Simulation summary

1. cubic Fe$_{2}$CoPt (Fm-3m): r2SCAN+rVV10 cell volume V 205.3 Å³, number of formula units Z 4, volume per atom 12.83 Å³
2. CSi2 (P3m1): GGA-PBE unit cell volume 77.85 Å³, number of formula units Z 2, volume per atom 12.97 Å³
3. CuPt-ordered Ga$_{2}$AsSb (R3m): MACE-MPA-0 (machine-learned potential) conventional cell volume (hexagonal axes, 12 atoms) 321.6 Å³, volume per atom 26.80 Å³
4. tetragonal Nb$_{4}$Si$_{4}$Bi$_{3}$Sb (I4mm): GGA-PBEsol unit-cell volume (24 atoms) 451.2 Å³
5. rhombohedral BaAu$_{2}$Si (R3m): HISS cell volume V (hexagonal axes) 303.1 Å³, number of atoms in the cell 12
6. triclinic Nb$_{2}$Pt$_{2}$S$_{4}$TeSe$_{3}$ (P1): r2SCAN+D3(BJ) volume of the unit cell 253.1 Å³, number of formula units Z 1
7. TaWN2 (P3m1): GGA-PBE cell volume 50.41 Å³, number of formula units Z 1, volume per atom 12.60 Å³
8. tetragonal Hf$_{3}$GeO$_{8}$ (P-4m2): MACE-MPA-0 (machine-learned potential) volume of the unit cell 132.8 Å³, number of formula units Z 1